DFT results

compound & symmetry & theory & highest zone-centre mode frequency (LO/TO splitting included) [1/cm] \\
\hline
LiV3O8 & P21/m & PBEsol & 1042 \\